Simulation summary

Calculations on Ca2MgPd5Ga2 [P4/mbm] with r²SCAN yield a distance to the convex hull of 77 meV atom⁻¹, a cohesive energy of 3.92 eV/atom, a density of states at the Fermi energy of 0.37 per eV per atom, an unrenormalised electronic heat capacity coefficient of 8.7 mJ/(mol K²) and a D_calc of 7.18 g/cm3.
With r²SCAN, we obtain for HfTi3 [Cmcm] a distance to the convex hull of 61 meV atom⁻¹, a cohesive energy of 5.06 eV/atom, a density of states at the Fermi energy of 0.80 per eV per atom, an unrenormalised electronic heat capacity coefficient of 7.52 mJ/(mol K²), a D_calc of 7.18 g/cm3 and a formation energy with SOC of 0.044 eV/atom.
Calculations on Ni2SnTe [P-6m2] with r²SCAN yield a distance to the convex hull of 23 meV atom⁻¹, a cohesive energy of 3.93 eV/atom, a density of states at the Fermi energy of 0.43 per eV per atom, an unrenormalised electronic heat capacity coefficient of 4.08 mJ/(mol K²), a D_calc of 8.68 g/cm3 and a formation energy with SOC of -0.210 eV/atom.
Calculations on PdPtAu2Sn6 [P21/c] with r²SCAN yield a distance to the convex hull of 59 meV atom⁻¹, a cohesive energy of 3.85 eV/atom, a density of states at the Fermi energy of 0.32 per eV per atom, an unrenormalised electronic heat capacity coefficient of 7.6 mJ/(mol K²), a D_calc of 10.25 g/cm3 and a formation energy with SOC of -0.228 eV/atom.
With r²SCAN, we obtain for Ag6BaSn2 [P4/mmm, #123] a distance to the convex hull of 34 meV atom⁻¹, a cohesive energy of 3.07 eV/atom, a density of states at the Fermi energy of 0.29 per eV per atom, an unrenormalised electronic heat capacity coefficient of 6.12 mJ/(mol K²), a D_calc of 8.25 g/cm3 and a formation energy with SOC of -0.205 eV/atom.
Calculations on CuTi2Zn [P4/mmm, #123] with r²SCAN yield a distance to the convex hull of 50 meV atom⁻¹, a cohesive energy of 3.84 eV/atom, a density of states at the Fermi energy of 0.67 per eV per atom, an unrenormalised electronic heat capacity coefficient of 6.32 mJ/(mol K²) and a D_calc of 6.24 g/cm3.
With r²SCAN, we obtain for AsAuSb2 [Pmm2, #25] a distance to the convex hull of 40 meV atom⁻¹, a cohesive energy of 2.85 eV/atom, a density of states at the Fermi energy of 0.31 per eV per atom, an unrenormalised electronic heat capacity coefficient of 2.96 mJ/(mol K²), a D_calc of 8.92 g/cm3 and a formation energy with SOC of -0.005 eV/atom.
With r²SCAN, we obtain for CaF5Rb4 [I4/m, #87] a distance to the convex hull of 41 meV atom⁻¹, a cohesive energy of 3.91 eV/atom, a density of states at the Fermi energy of 0.12 per eV per atom, an unrenormalised electronic heat capacity coefficient of 2.8 mJ/(mol K²) and a D_calc of 3.13 g/cm3.
With r²SCAN, we obtain for Co2Sc2Zr [P4/mbm, #127] a distance to the convex hull of 153 meV atom⁻¹, a cohesive energy of 4.76 eV/atom, a density of states at the Fermi energy of 0.79 per eV per atom, an unrenormalised electronic heat capacity coefficient of 9.30 mJ/(mol K²) and a D_calc of 5.53 g/cm3.
Calculations on Ga2Pd9Pt [P4/mmm, #123] with r²SCAN yield a distance to the convex hull of 32 meV atom⁻¹, a cohesive energy of 4.34 eV/atom, a density of states at the Fermi energy of 0.90 per eV per atom, an unrenormalised electronic heat capacity coefficient of 25.4 mJ/(mol K²), a D_calc of 12.13 g/cm3 and a formation energy with SOC of -0.320 eV/atom.
Calculations on Sc2TiIn [Ama2] with r²SCAN yield a distance to the convex hull of 55 meV atom⁻¹, a cohesive energy of 4.09 eV/atom, a density of states at the Fermi energy of 0.72 per eV per atom, an unrenormalised electronic heat capacity coefficient of 6.80 mJ/(mol K²) and a D_calc of 4.86 g/cm3.
Calculations on AuRhScZn [I-4m2, #119] with r²SCAN yield a distance to the convex hull of 69 meV atom⁻¹, a cohesive energy of 4.30 eV/atom, a density of states at the Fermi energy of 0.32 per eV per atom, an unrenormalised electronic heat capacity coefficient of 3.00 mJ/(mol K²), a D_calc of 10.75 g/cm3 and a formation energy with SOC of -0.722 eV/atom.
Calculations on CCo2In2Y2 [C2/m, #12] with r²SCAN yield a distance to the convex hull of 114 meV atom⁻¹, a cohesive energy of 4.62 eV/atom, a density of states at the Fermi energy of 0.46 per eV per atom, an unrenormalised electronic heat capacity coefficient of 7.63 mJ/(mol K²) and a D_calc of 6.72 g/cm3.
Calculations on NaTl-type LiZn with r²SCAN yield a distance to the convex hull of 0.0 meV atom⁻¹, a cohesive energy of 1.73 eV/atom, a density of states at the Fermi energy of 0.29 per eV per atom, an unrenormalised electronic heat capacity coefficient of 1.38 mJ/(mol K²) and a D_calc of 4.24 g/cm3.
With r²SCAN, we obtain for Ag4Ga3Mg [C2/m, #12] a distance to the convex hull of 58 meV atom⁻¹, a cohesive energy of 2.72 eV/atom, a density of states at the Fermi energy of 0.29 per eV per atom, an unrenormalised electronic heat capacity coefficient of 5.36 mJ/(mol K²) and a D_calc of 7.99 g/cm3.
With r²SCAN, we obtain for MgPd4Sn3Sr2 [P-4m2, #115] a distance to the convex hull of 17 meV atom⁻¹, a cohesive energy of 3.89 eV/atom, a density of states at the Fermi energy of 0.52 per eV per atom, an unrenormalised electronic heat capacity coefficient of 12.1 mJ/(mol K²), a D_calc of 7.09 g/cm3 and a formation energy with SOC of -0.739 eV/atom.